At the r²SCAN level, YAgGa2Al (I-4m2) shows a width of the hyperbolic region of 0.10 eV and an avg. Im ε_inter for λ from 800 to 2500 nm of 32.